* IrNb3Ru4 (space group I4/mmm): optB88-vdW mean density of states in a window of roughly ±0.2 eV centred on EF 1.142 states/eV per atom
* Ca4S3 (space group R-3m): DFT-r2SCAN mean density of states in a window of roughly ±0.2 eV centred on EF 0.172 states/eV per atom
* Ga3As2Sb (space group P-3m1): DFT-PBEsol mean density of states in a window of roughly ±0.2 eV centred on EF 0.419 states/eV per atom
* MoNb7 (space group P4/mmm), -0.75% biaxial strain in the (110) plane: MS-B86bl mean density of states in a window of roughly ±0.2 eV centred on EF 1.281 states/eV per atom
* Al2Ba2GeSiZn4 (space group Amm2), -0.75% uniaxial strain along [001]: DFT-r2SCAN mean density of states in a window of roughly ±0.2 eV centred on EF 0.358 states/eV per atom, ΔE vs. the undeformed cell 0.193 meV atom⁻¹, σ_uniaxial (tensile > 0) -0.508 GPa
* Co2P2Y (100) surface (space group P4/nmm), 3.9 Å film: DFT-r2SCAN mean density of states in a window of roughly ±0.2 eV centred on EF 0.528 states/eV per atom, maximum local spin moment 1.444 Bohr magnetons
* Ag3BiSe4 (space group I-42m), +2.4% biaxial strain in the (001) plane: DFT-HSE06 mean density of states in a window of roughly ±0.2 eV centred on EF 0.214 states/eV per atom
* Cd3Pb2SeTe4 (space group I4mm): DFT-PBEsol mean density of states in a window of roughly ±0.2 eV centred on EF 0.232 states/eV per atom
* LaNiSi2 (space group R-3m): r2SCAN+rVV10 mean density of states in a window of roughly ±0.2 eV centred on EF 0.370 states/eV per atom, mean carrier speed at the Fermi energy 5.577 10⁵ m/s, direction-averaged ωp 4.292 eV, in-plane Drude plasma frequency 4.518 eV, c-axis Drude plasma frequency 3.800 eV, orientation-averaged ρλ product 15.98 10⁻¹⁶ Ω m²
* Nb8Cd (space group I4/mmm): r2SCAN+D3(BJ)-ATM mean density of states in a window of roughly ±0.2 eV centred on EF 0.977 states/eV per atom
* Au2GaMgZn (space group P3m1): DFT-HSE06 mean density of states in a window of roughly ±0.2 eV centred on EF 0.199 states/eV per atom
* Cu8Pd (space group I4/mmm), +2.4% uniaxial strain along [001]: DFT-HSE06 (remark: doubtful: the k-mesh, or the interpolation on it, may be too coarse) mean density of states in a window of roughly ±0.2 eV centred on EF 0.208 states/eV per atom
* CoMnSn4, (100)-oriented film, about 10 Å thick, with Al for the outermost Sn: DFT-HSE06 mean density of states in a window of roughly ±0.2 eV centred on EF 0.371 states/eV per atom, spin polarization around the Fermi energy -5.72 %, maximum local spin moment 3.850 Bohr magnetons
* CuV2Zn (space group P4mm): DFT-r2SCAN mean density of states in a window of roughly ±0.2 eV centred on EF 0.907 states/eV per atom, mean carrier speed at the Fermi energy 3.490 10⁵ m/s, direction-averaged ωp 5.074 eV, in-plane Drude plasma frequency 5.844 eV, c-axis Drude plasma frequency 2.990 eV, orientation-averaged ρλ product 7.657 10⁻¹⁶ Ω m²
* Ca2RuCoSn4 (space group Amm2), +1.5% biaxial strain in the (001) plane: DFT-PBEsol (remark: doubtful) mean density of states in a window of roughly ±0.2 eV centred on EF 0.526 states/eV per atom
* Ag5Mn (space group Cmmm): AM05 mean density of states in a window of roughly ±0.2 eV centred on EF 0.406 states/eV per atom, spin polarization around the Fermi energy -28.98 %, maximum local spin moment 4.040 Bohr magnetons
* SrPtGa (space group P-6m2), (11-20) surface, 10.8 Å film: DFT-PBEsol (remark: doubtful) mean density of states in a window of roughly ±0.2 eV centred on EF 0.487 states/eV per atom
* Fe6Ge2Si (10-10) surface (space group P-62m), 5.6 Å film: DFT-HSE06 mean density of states in a window of roughly ±0.2 eV centred on EF 0.284 states/eV per atom, spin polarization around the Fermi energy 3.07 %, maximum local spin moment 3.071 Bohr magnetons
* CN2V6 (space group P-31m), on the lattice of Ta6CN2: DFT-r2SCAN mean density of states in a window of roughly ±0.2 eV centred on EF 0.765 states/eV per atom
* GeZn (space group Cm): HISS mean density of states in a window of roughly ±0.2 eV centred on EF 0.258 states/eV per atom
* CuLa6Se5 (010) surface (space group C2/m), 12.7 Å film: DFT-PBEsol mean density of states in a window of roughly ±0.2 eV centred on EF 0.769 states/eV per atom
* Co5Ni4 (space group I4/mmm), +0.75% shear strain between [001] and [110]: DFT-PBEsol mean density of states in a window of roughly ±0.2 eV centred on EF 1.022 states/eV per atom, spin polarization around the Fermi energy -70.08 %, maximum local spin moment 1.637 Bohr magnetons, ΔE vs. the undeformed cell 0.315 meV atom⁻¹, tangential stress 1.285 GPa
* C2SbTeZr4 (space group P-6m2): rMGGAC mean density of states in a window of roughly ±0.2 eV centred on EF 0.357 states/eV per atom
* Sr2FeMoSe6 (space group Fm-3m): DFT-r2SCAN mean density of states in a window of roughly ±0.2 eV centred on EF 0.734 states/eV per atom, spin polarization around the Fermi energy 20.68 %, maximum local spin moment 3.516 Bohr magnetons
* BaCu2GeSn (space group I4mm), +2.4% biaxial strain in the (001) plane, other dimensions held: DFT-r2SCAN mean density of states in a window of roughly ±0.2 eV centred on EF 0.401 states/eV per atom, ΔE vs. the undeformed cell 11.91 meV atom⁻¹, mean biaxial stress (tension positive) 3.398 GPa
* CdHfZn4 (space group P4/mmm): WC mean density of states in a window of roughly ±0.2 eV centred on EF 0.312 states/eV per atom
* SbTe (space group I4/mmm): rVV10 mean density of states in a window of roughly ±0.2 eV centred on EF 0.403 states/eV per atom, mean carrier speed at the Fermi energy 11.24 10⁵ m/s
* Co2AlSi2 (space group P-3m1), -1% biaxial strain in the (0001) plane: HLE17 mean density of states in a window of roughly ±0.2 eV centred on EF 0.272 states/eV per atom
* hexagonal MoP, +2% biaxial strain in the (11-20) plane, other dimensions held: PBEsol+SOC mean density of states in a window of roughly ±0.2 eV centred on EF 0.410 states/eV per atom, mean carrier speed at the Fermi energy 5.979 10⁵ m/s, ΔE vs. the undeformed cell 20.54 meV atom⁻¹, mean biaxial stress (tension positive) 11.04 GPa
* N3Zr4 (space group R-3m): r2SCAN-L mean density of states in a window of roughly ±0.2 eV centred on EF 0.557 states/eV per atom
* CaS2Sc (space group P4/mmm): DFT-HSE06 mean density of states in a window of roughly ±0.2 eV centred on EF 0.299 states/eV per atom, mean carrier speed at the Fermi energy 7.398 10⁵ m/s
* Ge2HgS2Te (space group P-3m1): SCAN mean density of states in a window of roughly ±0.2 eV centred on EF 0.160 states/eV per atom